DFT results

| Formula | Case | Theory | Binding energy of the two layers [J/m²] |
|---|---|---|---|
| In2SeS | atomically thin sheet, two stacked monolayers, same orientation, selenium over hollow sites | PET-OMAD-S+D3(BJ) (machine-learned potential) | 0.466 |